formula	symmetry	functional	colour parameter L*	a* value	CIELAB b*	chroma (C*_ab)
CuAgAuGa	F-43m	r2SCAN meta-GGA	77	34	7	35
Ru2PtGa4	I4/mmm	r2SCAN meta-GGA	75	3	2	4
Y4CTeSe2	P2/m	r2SCAN meta-GGA	60	-7	7	10
Sc2ZrAu2	P4/mbm	r2SCAN meta-GGA	80	-3	15	15
NaAlSi	P4/nmm	r2SCAN meta-GGA	71	1	-11	11
Ni3Pb2S2	R-3m	r2SCAN meta-GGA	76	-2	0.00	2
Cu2PS4	I-42m	r2SCAN meta-GGA	44	4	-13	13
Zn12Al17	I-43m	r2SCAN meta-GGA	96	0.00	0.00	0.00